DFT results

Calculations on O3 Tl1 U1 (Pm-3m) with harmonic phonons (r2SCAN, with PBEsol+U's Born charges) yield a r²SCAN average force constant of thallium of 40 N/m, a one-dimensional root-mean-square displacement of thallium at 298 K from r2SCAN of 0.1193 Å and a minimum frequency of the Γ-point optical and cell-doubling zone-boundary phonons (r2SCAN) of 48 1/cm.